- MoMn7Sb4 in P4mm, (001) surface, slab: large: learned potential, on a structure that it relaxed and DFT didn't E_ads(H) from an ML potential on its own relaxed geometry without DFT relaxation -0.23 eV, E_ads(N) from an ML potential on its own relaxed geometry without DFT relaxation 0.40 eV, MLIP-predicted adsorption energy difference (H minus N) at the MLIP-optimized geometry without DFT reoptimization -0.63 eV